Simulation summary

crystal  symmetry  system  expt.  functional  remark  result
Cr2S4Ti  C2/m  (100) surface, Cr-terminated, with 2 S beneath  -  r2SCAN meta-GGA  -  moment within spheres of topmost atoms (Cr) 3.04 μB; moment within spheres of topmost atoms (Ti) 0.56 μB
C3Sc4  I-43d  -  -  r2SCAN meta-GGA  -  band gap's slope at 300 K (by vibrations at a fixed lattice) -0.03 meV/K; band gap's zero point shift (by vibrations at a fixed lattice) -48 meV; band gap's shift at 300 K (by vibrations at a fixed lattice) -49 meV
Ga4Pt2ScSr  Amm2  -  -  r2SCAN meta-GGA  -  bulk modulus 90 GPa
MgFeP  Pnma  -  -  r2SCAN meta-GGA  -  mean field temperature 1780 K; Curie Weiss temperature 1250 K; magnon bandwidth 593 meV
Cu4InSc  F-43m  conduction-band electrons  -  r2SCAN + SOC  The undoped crystal's own electrons and holes change the coefficient by 10 μV/K or more up to 10²⁰ per cm³ at 300 K, up to 10²⁰ at 600 K and up to 10²⁰ at 900 K, and the second set's often at heavier doping and lower temperature too. Those values, of which some even have their sign reversed, hang on the overlap, and on giving electrons and holes the same relaxation time. r2SCAN can close a real gap. HSE06 gives these bands no gap  Seebeck coefficient at 600 K (doping 1e+18 per cm³) 21 μV/K; Seebeck coefficient at 600 K (doping 1e+19 per cm³) 20 μV/K; Seebeck coefficient at 600 K (doping 1e+20 per cm³) 5 μV/K; Seebeck coefficient at 600 K (doping 1e+21 per cm³) -50 μV/K
Na4O12Si3Zr2  R-3c  -  -  r2SCAN meta-GGA  -  shear modulus 62 GPa; Young's modulus 155 GPa
Ag18Al9BiIn8O36  P-3m1  -  -  r2SCANh  -  calculated band gap with spin-orbit coupling 1.81 eV; density 6.95 g/cm³; energy above competing phases 120 meV/atom
AuHfPdZr  P4mm  -  -  r2SCAN meta-GGA  -  field gradient's asymmetry (Hf) 0.00; quadrupole coupling size (Hf) 769 MHz; highest NQR line (Hf) 165 MHz; field gradient Vzz (Zr) 3.55 ×10²¹ V/m²; field gradient's asymmetry (Zr) 0.00
N4O2Zr9  P-3c1  -  -  r2SCAN meta-GGA  -  superconducting temperature at other mu star (0.10) 1.5 K; superconducting temperature at other mu star (0.16) 0.27 K
Cs2EuP4O12  I-4  -  -  r2SCAN meta-GGA  -  energy above hull 18 meV/atom; cohesive energy 5.26 eV/atom; density 3.78 g/cm³
Nb2O5  Fdd2  -  Nb2O5 (phase not stated): formation enthalpy -1901.6 kJ/mol, or -2.8155 eV/atom (298 K)  mBEEF  doubtful: it includes the strain energy of another functional's geometry  energy of formation -2.78 eV/atom
Br8Mn3Sn  R-3m  -  -  r2SCAN+U+rVV10  -  mean Bader charge (Mn) 1.35 e; mean Bader charge (Sn) 1.18 e; mean Bader charge (Br) -0.66 e
amorphous Si95C5 at 2.349 g/cm³  -  -  -  r2SCAN+rVV10  a learned potential made the glass; this method failed its lab check; its conductivities tend to be low  Allen-Feldman thermal conductivity (600 K) 0.840 W/(m K)
In5P2Sb3  -  (010) film, about 9 Å thick (on the ordered crystal's own axes), with Al for the outermost In  -  HSE06 hybrid DFT  -  density of states within about 0.2 eV of the Fermi level 0.329 states/eV per atom
MgRhPdSb  F-43m  -  -  r2SCAN meta-GGA  -  bulk modulus 133 GPa
LaMg7Al5  Imm2  -  -  r2SCAN meta-GGA  -  width of hyperbolic range 0.00 eV; mean interband ε2 from 800 to 2500 nm 69
O3PbSr  R-3  on the lattice of BaPbO3  -  r2SCAN meta-GGA  -  lowest optical phonon at the zone centre (negative if imaginary) 88.97 cm⁻¹; mean electronic relative permittivity 4.432; long-wavelength refractive index (mean over directions) 2.105
C14H10ClN3O3S  P-1  -  -  r2SCAN+rVV10  -  mean Bader basin volume (C) 9.9 Å³; mean Bader basin volume (H) 5.5 Å³; mean Bader basin volume (O) 16.4 Å³; mean Bader basin volume (N) 11.4 Å³; mean Bader basin volume (S) 29.9 Å³; mean Bader basin volume (Cl) 29.6 Å³
SeZn  R3m  -  -  r2SCAN meta-GGA  -  elastic constant (C11) 107 GPa; elastic constant (C12) 48.9 GPa; elastic constant (C13) 36.8 GPa; elastic constant (C33) 125 GPa; elastic constant (C44) 24.9 GPa; elastic constant (C14) 2.0 GPa
Fd-3m Ge(100)/Fm-3m CaS(100), coincidence cell 2  -  -  -  r2SCAN+rVV10  -  work of separation 0.580 J/m²; shortest distance across 2.46 Å; interface dipole 1.45 eV
YbFe4Ge2  P42/mnm  (100) surface, 7.1 Å film  -  SevenNet-l3i5 (machine-learned potential)  -  surface energy 0.92 J/m2
YBiO2I2  P4mm  +3% biaxial strain in the (001) plane, other dimensions held  -  HSE06+D3(BJ)  without LO-TO splitting  top optical phonon 465 cm-1
La3Si3Zn2  Cmcm  -  -  r2SCAN meta-GGA  -  mean interband ε2 from 800 to 2500 nm 27
Ho2Au2Sn  P42/mnm  -  -  r2SCAN meta-GGA  -  mean Bader charge (Ho) 1.67 e; mean Bader charge (Au) -1.45 e; mean Bader charge (Sn) -0.44 e
Cu5MgZn2  Immm  -  -  r2SCAN meta-GGA  -  resistivity times mean free path along worst axis 9.11 ×10⁻¹⁶ Ω m²
Ti3Au5  P4/mmm  (110) surface, 4.8 Å film  -  HSE06 hybrid DFT  doubtful: it includes the strain energy of another functional's geometry  surface energy 1.15 J/m2
LaCu2PuO2S2  P4mm  -  -  r2SCAN meta-GGA  -  energy above hull 47 meV/atom; cohesive energy 5.47 eV/atom; density 7.68 g/cm³
Y2AgGe2  P4/mbm  -  -  r2SCAN meta-GGA  -  resistivity times mean free path along worst axis 19.3 ×10⁻¹⁶ Ω m²
Ag3KSe4Zr  P-43m  +1.6% uniaxial strain along [110]  -  HISS  -  lowest optical phonon at the zone centre (negative if imaginary) 39.34 cm⁻¹
C13H17NO3SSe2  P-1  -  -  r2SCAN+rVV10  -  nearest neighbours (H–O) 0.98 Å; nearest neighbours (H–N) 1.02 Å; nearest neighbours (C–H) 1.08 Å; nearest neighbours (C–C) 1.38 Å; nearest neighbours (O–S) 1.44 Å; nearest neighbours (C–Se) 1.98 Å
RuIr3Ga4  Pmmm  -  -  r2SCAN meta-GGA  -  elastic constant (C44) 115 GPa; elastic constant (C55) 89.7 GPa; elastic constant (C66) 93.4 GPa
Mo3C2  C2/m  -  -  DFT-LDA  -  net moment 0.00 μB/atom